Calculated properties

Calculations on Cm2Zr2O7 (Fd-3m) with r2SCAN shifted to the HSE06 gap yield a long-wavelength refractive index of 2.08, an optical dielectric constant of 4.33, a real refractive index (589 nm) of 2.12, an Abbe coefficient of 38, a direct absorption edge (α = 1 μm⁻¹) of 4.64 eV and a theoretical absorption threshold measured from the band-gap energy of 0.57 eV. With PET-OMat-S (machine-learned potential), we obtain for Cd4SSe2Te (R3m) a lowest q = 0 optical phonon frequency ν_opt (minus sign if imaginary) of 26.08 cm⁻¹. Calculations on v_Pb^0 in alpha-OPb (Pb-rich limit) with r2SCAN+rVV10 yield an unrelaxed formation energy E_f of 5.59 eV and a change in total magnetic moment of 0.0 μB. With DFT (r2SCAN), we obtain for a (211)-oriented surface of AlOSc3 (Pm-3m) a surface energy per unit area of 1.56 J m⁻². Calculations on Al3As5Ga2 (Imm2) with hybrid DFT (HSE06) yield a formation energy per atom of -0.56 eV atom⁻¹. With r2SCAN, at 300 K with vibrations, we obtain for Sc2Te4Zr (C2/m) a r2SCAN volume at 300 K including vibrational effects of 29.02 Å3/atom. Calculations on Ag3Al4La2Sn (P-4m2) with DFT (r2SCAN) yield an average volume per atom of 21.9 Å3/atom. With DFT (r2SCAN), we obtain for Mn2RuZnN (P4/mmm) an unscreened plasma energy of the conduction electrons of 3.21 eV, a lowest bare plasma energy over all polarisations of 2.94 eV, a lowest plasmon energy of 13.72 eV, a solar absorptivity of the opaque material of 48 %, a T_lum (film thickness 10 nm) of 22 % and a spectral width of the indefinite-permittivity range of 0.00 eV.